Calculated properties

Ba1 La2 N6 (#139)
functional: r2SCAN meta-GGA
net magnetisation: 0.11 μB per formula unit

O6 Ti1 W2 (#60)
functional: r2SCAN+U
total magnetic moment per formula unit: 0.00 μB

Ag1 In2 La3 Se8 (#122)
functional: r2SCANh
total magnetic moment per formula unit: 0.00 μB

Co3 Eu3 Zn1 (#63)
functional: PBE+U
remark: another spin order may be lower
net magnetic moment: 18.98 μB per formula unit